Compound; Symmetry; Method; Unit-cell volume [Å³]; Number of atoms in the cell; Volume per atom [Å³]
Al2GaSc2Sb5; Imm2, #44; SevenNet-0 (machine-learned potential); 644.8; 20; 32.24